1. gamma-CuBr: DFT (r2SCAN) ε∞ 5.10; vs observed: electronic permittivity = 4.4 (optical dielectric constant)
2. Pd2AgAu3In3 (space group P-62m): DFT (r2SCAN) 4d orbital population per Pd atom (occupied states) 9.4, band center ε_4d − EF of occupied Pd states -2.90 eV, 4d orbital population per Ag atom (occupied states) 9.8, band center ε_4d − EF of occupied Ag states -5.07 eV, 5d orbital population per Au atom (occupied states) 9.7, band center ε_5d − EF of occupied Au states -4.70 eV
3. Bi2Cu2O2TeS (space group P4mm): hybrid DFT (HSE06) computed E_gap 0.55 eV
4. SrCaAuGa (space group Amm2, no. 38): DFT (r2SCAN) mean Bader basin volume V_Bader of Sr 21.5 Å³, mean Bader basin volume V_Bader of Ca 16.8 Å³, mean Bader basin volume V_Bader of Au 39.5 Å³, mean Bader basin volume V_Bader of Ga 34.8 Å³
5. MgZn2SeTe2 (space group P3m1), +3.6% uniaxial strain along [0001], other dimensions held: DFT (LDA) computed E_gap 0.34 eV
6. Zn5In2S8 (space group I-4m2): TM (remark: doubtful: it includes the strain energy of another functional's geometry) E_form -0.71 eV/atom
7. YZrP₂ (space group R3̄m, no. 166), neutral native Zr interstitial, supercell size: 28 atoms: OFR2 DOS within ~0.4 eV of EF 0.392 states/eV per atom
8. TaAg2Au8 (space group Immm): DFT (r2SCAN) principal EFG component Vzz at the Ta site 9.19 ×10²¹ V/m², ηQ(Ta) 0.71, modulus of the tantalum nuclear quadrupole coupling e²Qq/h 704 MHz, highest-frequency Ta NQR line 143 MHz, principal EFG component Vzz at the Ag site -4.11 ×10²¹ V/m²
9. orthorhombic SiP2 (space group Pbam): HSE06 + SOC σ/τ (undoped, 900 K) 0.00013 ×10¹⁸ per Ω m s
10. Ta₂Co₂AlSb (space group I4̄2d, no. 122): DFT-PBEsol (remark: doubtful) electron effective mass 1.17 m0
11. Mg2TiO4 (space group P4122), Ga substituting for Ti, 1 in 4: DD-r2SCANH (remark: doubtful: the run may have ended in a false, metastable or unconverged electronic or spin state) computed max. energy gap near EF 3.897 eV, computed energy gap between occupied and unoccupied states 0.000 eV, largest local spin magnetic moment μ_spin 0.300 μB
12. CrTaO₄ (space group P2/c, no. 13): r2SCAN+U volume 10.7 Å^3/atom